Formula & Symmetry & Case & Method & Remark & Result \\
\hline
hexagonal La2O2S & P-3m1, No. 164 & - & HSE06 & - & calculated min. direct gap 4.42 eV \\
monoclinic TaWS2Se2 & Cm, No. 8 & 2D slab, number of layers: 3 & r2SCAN+D3(BJ) & - & energy of cleavage 0.55 J/m² \\
ThMo2Si2C & P4/mmm & - & r2SCAN & - & band center ε_3p − E_F of occupied Si states -3.73 eV; 2p orbital population per C atom (occupied states) 3.1; band center ε_2p − E_F of occupied C states -4.39 eV \\
monoclinic MgHgSeTe & Cm, No. 8 & lattice fixed to that of MnHgSeTe & HISS & - & calculated bandgap 0.90 eV \\
monoclinic CuSc2B4O10 & P21/c, No. 14 & - & r2SCAN+U & - & largest local spin moment inside an integration sphere 0.71 Bohr magnetons; mean spin-splitting energy over the uppermost 1 eV of the occupied bands 0.023 eV; splitting between spin-up and spin-down bands averaged over the bottom 1 eV of empty states 0.004 eV; energy by which the best altermagnetic configuration is favored over the best non-altermagnetic one 0.1 meV per magnetic atom \\
orthorhombic BiTiS3 & Pnma, No. 62 & - & r2SCAN+rVV10 & - & Ti quadrupolar coupling constant C_Q (absolute value) 27.3 MHz; highest NQR transition frequency for Ti 5.84 MHz \\
YTa2Ru3 & P4/mmm & - & optB88-vdW & doubtful: it includes the strain energy of another functional's geometry & enthalpy of formation -0.44 eV per atom \\
trigonal ZrSn2Te6 & P-3m1, No. 164 & - & SG4 & - & DOS within ~0.2 eV of E_F 0.388 states/eV per atom \\
tetragonal Zr2RuPdSb2 & I-42d, No. 122 & at 300 kelvin & r2SCAN & - & 50% quantile of the κ_L-weighted phonon frequency distribution for a 100 nm grain size 88 cm-1; 90% quantile of the κ_L-weighted phonon frequency distribution for a 100 nm grain size 155 cm-1 \\
Ti3Ag & Pm-3n & -3% biaxial strain in the (001) plane, other dimensions held & r2SCAN & - & lowest optical-branch frequency at the BZ center (negative for an imaginary mode) 127.9 cm-1 \\
trigonal Al2WO6 & P-31m, No. 162 & - & r2SCAN & doubtful & average κ_L at 300 K 22.93 W m⁻¹ K⁻¹; basal-plane (⊥ c) lattice thermal conductivity at T = 300 K 21.39 W m⁻¹ K⁻¹; isotropic average of the lattice thermal conductivity tensor at 300 K in the absence of isotopic disorder 23.17 W m⁻¹ K⁻¹ \\
monoclinic C16H18FN & C2, No. 5 & - & r2SCAN+rVV10 & - & enthalpy of formation -0.07 eV per atom \\
monoclinic Eu4Ir8As7 & P21/m, No. 11 & - & r2SCAN & - & density of states at the Fermi level with spin-orbit coupling 0.77 per eV per atom \\
hexagonal KMnAlH6 & P-6m2, No. 187 & - & r2SCAN & - & E_hull 32 meV atom⁻¹; cohesive energy (E_coh) 2.57 eV per atom; density 2.27 g/cm3 \\
Cs2CrPu3O12 & R-3m & - & r2SCAN & - & effective density of states at the valence band edge at 300 K 1.3e+20 cm^-3; energy offset ΔE to the next same-spin valence band 0.05 eV; depth of the opposite-spin valence-band top below the VBM 0.82 eV \\
orthorhombic YMnGaO5 & Pbam, No. 55 & - & r2SCAN+U & - & average vibrational frequency of the yttrium atoms 190 cm-1; average vibrational frequency of the manganese atoms 359 cm-1; average vibrational frequency of the gallium atoms 247 cm-1; average vibrational frequency of the oxygen atoms 471 cm-1 \\
cubic LaAlO3(110)/monoclinic InNbO4(110) & - & - & r2SCAN+rVV10 & - & work of separation W_sep 1.54 J/m²; minimum distance across the interface d_min 2.14 Å; potential step due to the interface dipole -0.85 eV \\
Ca2MgTe3 & P-3m1 & - & r2SCAN & - & calculated bandgap 2.08 eV \\
tetragonal Ta4CrMn & P4/mmm, No. 123 & - & r2SCAN & - & bulk elastic modulus 222 GPa \\
trigonal CsLiTcI6 & P312, No. 149 & - & r2SCAN+rVV10 & - & electron effective mass m_n* (density of states) 8.8 mₑ; effective conduction band density of states (300 K) 6.6e+20 cm^-3; energy offset of the next same-spin conduction band 0.00 eV; effective mass (holes) 4.6 mₑ; valence band DOS mass 7.7 mₑ; effective density of states at the valence band edge at 300 K 5.3e+20 cm^-3 \\
orthorhombic SnGe6Si & Amm2, No. 38 & - & PBEsol & - & volume 23.9 Å³ per atom \\
tetragonal K5Te3 & I4/m, No. 87 & free holes & HSE06+SOC & The holes are so heavy that they may hop rather than move in bands, which the calculation assumes & thermopower at 900 K for a doping level of 1e+18 cm⁻³ -435 μV K⁻¹; thermopower at 900 K for a doping level of 1e+19 cm⁻³ -432 μV K⁻¹; thermopower at 900 K for a doping level of 1e+20 cm⁻³ 219 μV K⁻¹; thermopower at 900 K for a doping level of 1e+21 cm⁻³ 181 μV K⁻¹ \\
NbCo2Ni & P4/mmm & - & r2SCAN & - & shear modulus 130 GPa; Young's modulus 328 GPa; ν 0.27; density 9.42 g/cm3; hydrostatic bulk modulus 234 GPa; universal anisotropy index (5G_V/G_R + K_V/K_R − 6) 0.36 \\
tetragonal Cr2MnZn & P4mm, No. 99 & - & r2SCAN & - & ω_p 3.13 eV; √⟨v_F²⟩ 2.95 ×10⁵ m/s; ρλ 19.2 ×10⁻¹⁶ Ω m²; smallest principal plasma frequency 0.31 eV; largest principal plasma frequency 3.83 eV; product of resistivity and electron mean free path along the most favourable axis 13.0 ×10⁻¹⁶ Ω m² \\
tetragonal NbZrTa2Si2 & I4mm, No. 107 & - & TM & - & volume 17.2 Å³ per atom \\
amorphous silicon magnesium aluminum oxide (Mg/(Si+Mg+Al) = 0.21, Al/(Si+Mg+Al) = 0.06) & - & - & r2SCAN with HSE06's shift & a learned potential made the glass & calculated Tauc band gap 6.502 eV; refractive index at a wavelength of 633 nm 1.533 \\
triclinic Ca(OH)Cl·4H2O & P-1, No. 2 & - & r2SCAN+rVV10 & - & E_hull 0.0 meV atom⁻¹; cohesive energy (E_coh) 3.83 eV per atom; density 1.89 g/cm3 \\
Fe-1212 (Sr2YCu2FeO7) & Ima2, No. 46 & - & r2SCAN+U & - & effective mass of electrons 1.10 mₑ \\
C2F6 & C2/m & - & HSE06 & - & calculated bandgap 11.16 eV \\
CsCl-type PdIn & - & Pd-site Zn, substituted fraction x = 1/16 & r2SCAN & - & lattice parameter a 3.273 Å; average of the 8 shortest interatomic distances from the doping site 2.878 Å; volume change per atom 0.537 % \\
Ca3Ag2Al4 & C2/m & - & r2SCAN & - & Im ε_inter at ħω = 3 eV 7.6; Im ε_inter at ħω = 5 eV 4.4 \\
3R-ZrCl2 & R3m, No. 160 & at 600 kelvin & r2SCAN+rVV10 & - & percentage ratio of third-order to harmonic forces under classical thermal sampling 22; four-phonon scattering as a percentage of all scattering of heat-carrying phonons 8; tunnelling contribution as a percentage of thermal conductivity 0.00 \\